DFT results

Within DFT (PBEsol), VIr (space group Cmcm) is found to have a conventional cell volume of 215.5 Å³ and a number of atoms in the cell of 16.
K2Ca(CO3)2 (space group R-3m) was studied in DFT (r2SCAN), where its conventional cell volume (hexagonal axes) equals 451.4 Å³ and its number of atoms in the cell equals 33.
CdO (space group Fm-3m) was studied in HSE06+D3, where its conventional cell volume equals 101.2 Å³ and its number of atoms in the cell equals 8.
Within r2SCAN+U, Ni2Cs7F11 (space group I4/mmm, #139) is found to have a conventional cell volume of 836.0 Å³, a number of formula units Z of 2 and a volume per atom of 20.90 Å³.